Computed values

At the r2SCAN+rVV10 and r2SCAN level, tetragonal copper tungsten selenide (Cu2WSe4) (space group P-42m) shows a largest longitudinal e of 0.07 C/m², a largest longitudinal d of 2.7 pC/N, a largest shear d of 6.1 pC/N, a size of hydrostatic d of 0.0 pC/N, a largest longitudinal g of 43.4 mV m/N and a largest thickness coupling k2 of 0.3 %.
According to r²SCAN, monoclinic Cu2In2TeS3 (space group C2) has a largest longitudinal e of 0.22 C/m², a largest longitudinal d of 2.9 pC/N, a largest shear d of 5.9 pC/N, a size of hydrostatic d of 0.6 pC/N, a largest longitudinal g of 24.9 mV m/N and a largest thickness coupling k2 of 0.4 %.
At the r²SCAN level, monoclinic Lu(CH3ON)2(HCO2)3 (space group C2) shows a largest longitudinal e of 0.25 C/m², a largest longitudinal d of 6.2 pC/N, a largest shear d of 9.4 pC/N, a size of hydrostatic d of 4.5 pC/N, a largest longitudinal g of 126 mV m/N and a largest shear thickness coupling k2 of 2.2 %.
At the r2SCAN+rVV10 and r2SCAN level, orthorhombic dithallium pentasulfide (Tl2S5) (space group P2_12_12_1) shows a largest longitudinal e of 0.03 C/m², a size of hydrostatic d of 0.0 pC/N, a largest thickness coupling k2 of 0.0 %, a largest shear thickness coupling k2 of 0.4 %, a largest clamped film e31f of 0.17 C/m² and a largest harvesting figure of 0.2 GPa.
According to r²SCAN, langasite-type barium niobium gallium silicate has a largest longitudinal e of 0.49 C/m², a largest longitudinal d of 5.8 pC/N, a largest shear d of 11.7 pC/N, a size of hydrostatic d of 0.0 pC/N, a largest longitudinal g of 51.6 mV m/N and a largest thickness coupling k2 of 1.5 %.
At the r2SCAN+U and HSE06 level, rhombohedral ZnCr2TiO6 (space group R3) shows a largest longitudinal e of 1.36 C/m², a largest longitudinal d of 6.3 pC/N, a largest shear d of 11.5 pC/N, a size of hydrostatic d of 2.9 pC/N, a largest longitudinal g of 44.3 mV m/N and a largest thickness coupling k2 of 3.9 %.
At the r2SCAN+rVV10 and r2SCAN level, tetragonal Ba2S3 (space group I4_1md) shows a largest longitudinal e of 0.54 C/m², a largest longitudinal d of 20.8 pC/N, a largest shear d of 52.2 pC/N, a size of hydrostatic d of 3.5 pC/N, a largest longitudinal g of 153 mV m/N and a largest thickness coupling k2 of 4.5 %.
At the r2SCAN+rVV10 and r2SCAN level, C6H6CaCl2N2O (space group Pc) shows a largest longitudinal e of 0.08 C/m², a size of hydrostatic d of 2.6 pC/N, a largest thickness coupling k2 of 0.7 %, a largest shear thickness coupling k2 of 0.6 %, a largest clamped film e31f of 0.08 C/m² and a largest harvesting figure of 0.19 GPa.
At the r²SCAN level, La3Ge6N11 (space group P4bm) shows a largest longitudinal e of 1.30 C/m², a largest longitudinal d of 5.9 pC/N, a largest shear d of 9.7 pC/N, a size of hydrostatic d of 6.8 pC/N, a largest longitudinal g of 47.9 mV m/N and a largest thickness coupling k2 of 6.5 %.
According to r²SCAN, trigonal MgInAlF6 (space group P312) has a largest longitudinal e of 0.23 C/m², a largest longitudinal d of 5.2 pC/N, a largest shear d of 10.5 pC/N, a size of hydrostatic d of 0.0 pC/N, a largest longitudinal g of 68.7 mV m/N and a largest thickness coupling k2 of 0.8 %.
At the r²SCAN level, cubic DyNiBi (space group F-43m) shows a largest longitudinal e of 0.24 C/m², a largest longitudinal d of 2.5 pC/N, a largest shear d of 4.3 pC/N, a size of hydrostatic d of 0.0 pC/N, a largest longitudinal g of 12.4 mV m/N and a largest thickness coupling k2 of 0.2 %.
At the r2SCAN+rVV10 and r2SCAN level, CdS (space group R3m) shows a largest longitudinal e of 0.45 C/m², a largest longitudinal d of 9.5 pC/N, a largest shear d of 15.4 pC/N, a size of hydrostatic d of 0.2 pC/N, a largest longitudinal g of 111 mV m/N and a largest thickness coupling k2 of 2.6 %.
At the r²SCAN level, BaSi4O9 (space group P321) shows a largest longitudinal e of 0.01 C/m², a largest longitudinal d of 0.1 pC/N, a largest shear d of 0.3 pC/N, a size of hydrostatic d of 0.0 pC/N, a largest longitudinal g of 1.0 mV m/N and a largest thickness coupling k2 of 0.0 %.
According to r2SCAN+rVV10 and r2SCAN, Ba3As2P (space group P-62m) has a largest longitudinal e of 0.05 C/m², a largest longitudinal d of 1.5 pC/N, a largest shear d of 3.1 pC/N, a size of hydrostatic d of 0.0 pC/N, a largest longitudinal g of 16.2 mV m/N and a largest thickness coupling k2 of 0.0 %.
According to r2SCAN+rVV10 and r2SCAN, tetragonal magnesium indium telluride (MgIn2Te4) (space group P-42m) has a largest longitudinal e of 0.19 C/m², a largest longitudinal d of 4.5 pC/N, a largest shear d of 8.2 pC/N, a size of hydrostatic d of 0.0 pC/N, a largest longitudinal g of 47.0 mV m/N and a largest thickness coupling k2 of 0.7 %.
According to r²SCAN, rhombohedral Ba3Tm4O9 (space group R32) has a largest longitudinal e of 0.07 C/m², a largest longitudinal d of 0.4 pC/N, a size of hydrostatic d of 0.0 pC/N, a largest longitudinal g of 2.2 mV m/N and a largest thickness coupling k2 of 0.0 %.
At the r2SCAN+U and HSE06 level, tetragonal SrLaFeO4 (space group I4mm) shows a largest longitudinal e of 1.46 C/m², a largest longitudinal d of 10.7 pC/N, a largest shear d of 14.2 pC/N, a size of hydrostatic d of 0.7 pC/N, a largest longitudinal g of 43.8 mV m/N and a largest thickness coupling k2 of 3.6 %.
According to r2SCAN+U and HSE06, tetragonal Rb5Fe3O6 (space group I-42d) has a largest longitudinal e of 0.03 C/m², a largest shear d of 3.2 pC/N, a size of hydrostatic d of 0.0 pC/N, a largest thickness coupling k2 of 0.0 %, a largest shear thickness coupling k2 of 0.1 % and a largest clamped film e31f of 0.10 C/m².
According to r2SCAN+rVV10 and r2SCAN, HfTe5 (space group Cm) has a largest longitudinal e of 2.08 C/m², a largest longitudinal d of 41.6 pC/N, a largest shear d of 90.8 pC/N, a size of hydrostatic d of 18.3 pC/N, a largest longitudinal g of 92.5 mV m/N and a largest thickness coupling k2 of 4.8 %.
According to r2SCAN+rVV10 and r2SCAN, Ag2MgSiSe4 (space group I-42m) has a largest longitudinal e of 0.27 C/m², a largest longitudinal d of 7.9 pC/N, a largest shear d of 14.1 pC/N, a size of hydrostatic d of 0.0 pC/N, a largest longitudinal g of 101 mV m/N and a largest thickness coupling k2 of 1.2 %.
At the r2SCAN+rVV10 and r2SCAN level, Ga2Te5 (space group Cmc21) shows a largest longitudinal e of 0.96 C/m², a largest longitudinal d of 66.7 pC/N, a largest shear d of 171 pC/N, a size of hydrostatic d of 4.4 pC/N, a largest longitudinal g of 123 mV m/N and a largest thickness coupling k2 of 5.1 %.
According to r2SCAN+rVV10 and r2SCAN, tetragonal niobium oxide trichloride (NbOCl3) (space group P-42_1m) has a largest longitudinal e of 0.01 C/m², a largest longitudinal d of 0.4 pC/N, a largest shear d of 2.2 pC/N, a size of hydrostatic d of 0.0 pC/N, a largest longitudinal g of 7.2 mV m/N and a largest thickness coupling k2 of 0.0 %.
According to r2SCAN+rVV10 and r2SCAN, cubic BaCaAuSb (space group F-43m) has a largest longitudinal e of 0.19 C/m², a size of hydrostatic d of 0.0 pC/N, a largest thickness coupling k2 of 0.2 %, a largest clamped film e31f of 0.29 C/m² and a largest harvesting figure of 0.29 GPa.
According to r²SCAN, CaMgTi2O6 (space group R3) has a largest longitudinal e of 0.80 C/m², a largest longitudinal d of 4.1 pC/N, a largest shear d of 7.8 pC/N, a size of hydrostatic d of 3.4 pC/N, a largest longitudinal g of 31.7 mV m/N and a largest thickness coupling k2 of 2.5 %.
According to r²SCAN, ZrPdSn (space group F-43m) has a largest longitudinal e of 0.12 C/m², a largest longitudinal d of 0.9 pC/N, a largest shear d of 1.6 pC/N, a size of hydrostatic d of 0.0 pC/N, a largest longitudinal g of 4.6 mV m/N and a largest thickness coupling k2 of 0.0 %.
According to r2SCAN+rVV10 and r2SCAN, rhombohedral zinc thioindate (ZnIn2S4) (space group R3m) has a largest longitudinal e of 1.08 C/m², a largest longitudinal d of 17.7 pC/N, a largest shear d of 14.4 pC/N, a size of hydrostatic d of 15.4 pC/N, a largest longitudinal g of 141 mV m/N and a largest thickness coupling k2 of 14.3 %.
According to r²SCAN, orthorhombic Mg2InVN4 (space group Pmn2_1) has a largest longitudinal e of 1.10 C/m², a largest longitudinal d of 8.8 pC/N, a largest shear d of 10.8 pC/N, a size of hydrostatic d of 1.0 pC/N, a largest longitudinal g of 67.1 mV m/N and a largest thickness coupling k2 of 4.6 %.
According to r2SCAN+rVV10 and r2SCAN, orthorhombic BaCaMgSb2 (space group Cmc2_1) has a largest longitudinal e of 0.28 C/m², a largest longitudinal d of 6.9 pC/N, a largest shear d of 12.8 pC/N, a size of hydrostatic d of 0.3 pC/N, a largest longitudinal g of 44.6 mV m/N and a largest thickness coupling k2 of 0.9 %.
At the r2SCAN+U and HSE06 level, triclinic CuCoP2O7 (space group P1) shows a largest longitudinal e of 1.09 C/m², a largest thickness coupling k2 of 6.2 % and a largest clamped film e31f of 2.57 C/m².
At the r²SCAN level, cubic CdZn3S4 (space group P-43m) shows a largest longitudinal e of 0.21 C/m², a largest longitudinal d of 2.6 pC/N, a largest shear d of 4.6 pC/N, a size of hydrostatic d of 0.0 pC/N, a largest longitudinal g of 33.4 mV m/N and a largest thickness coupling k2 of 0.5 %.